First-principles data

crystal; symmetry; case; functional; remark; result
KMgPaTe₃; P2₁/m, no. 11; -; r2SCAN+rVV10; -; "magnitude of the K quadrupole coupling constant 0.722 MHz; highest nuclear quadrupole resonance frequency of potassium 0.372 MHz"
SrCaSnN; Cmcm, no. 63; -; r²SCAN; metallic, and in good metals electrons carry most of the heat; "Pugh ratio (K/G) 1.51; longitudinal wave velocity 4.51 km s⁻¹; transverse elastic wave velocity vt 2.67 km s⁻¹; average speed of sound 2.96 km s⁻¹; Debye temperature (ΘD) 306 K; κ_min 0.66 W/mK"
Ca₇Cu₁₇O₂₄; Pmm2, no. 25; -; r2SCAN+U; -; "energy above hull (E_hull) 39 meV atom⁻¹; theoretical density 5.13 g/cc"
Y₂CuGa; P2₁/m, no. 11; -; r²SCAN; -; "mean Bader atomic volume of yttrium 17.8 Å³; mean Bader atomic volume of copper 25.6 Å³; mean Bader atomic volume of gallium 30.1 Å³"
Ag₂ZnGeS₄; Pmn2₁, no. 31; -; r2SCAN shifted to the HSE06 gap; -; "long-wavelength limit of the optical refractive index n∞ 2.45; clamped-ion dielectric permittivity ε(∞) 6.01; n at 589 nm 2.66; double refraction at long wavelengths 0.092; birefringence (λ = 589 nm) 0.107; direct optical absorption onset E_onset at 1 μm⁻¹ 2.07 eV"
LiNiO2; C2/c; -; r2SCAN+U; -; net spin moment 0.00 Bohr magnetons per atom
Ga₂BiAs; I-42d, no. 122; -; r2SCAN+rVV10; -; "MFP below which phonons contribute 50% of κ_lat at 300 K (r²SCAN, BTE) 307.6 nm; proportion of heat-carrying phonon scattering due to four-phonon interactions in an r2SCAN BTE calculation at 300 K 10.1 %"
TaPt₃; Fmmm, no. 69; -; r²SCAN; -; "a 5.566 angstrom; lattice parameter b 5.571 angstrom; c-axis length 8.042 angstrom; theoretical density 20.41 g/cc; avg. NN distance rNN 2.783 angstrom; average nearest-neighbor distance around Ta (CN = 12) 2.804 angstrom"
Ba3SrPa2O9; C2; -; r2SCAN + SOC; -; r²SCAN bandgap including SOC 3.30 eV
sinoite (disilicon dinitride oxide); -; H–F complex (Hᵢ–F_O); PBE0; -; "Eb (F_O⁺ + Hᵢ⁺ → (F_O–Hᵢ)²⁺, positive means attraction) -0.92 eV; Eb (F_O⁻ + Hᵢ⁻ → (F_O–Hᵢ)²⁻, positive means attraction) 0.19 eV"
Zr₄P₃O; Cmmm, no. 65; +2.4% shear, axes [001] and [010]; MS-PBEl; -; "mean density of states in a window of roughly ±0.2 eV centred on EF 0.518 states/eV per atom; E_strained − E_unstrained 1.490 meV atom⁻¹; shear stress 1.165 GPa"
RbBaHgBi; F-43m, no. 216; -; r²SCAN; -; enthalpy of formation -0.73 eV atom⁻¹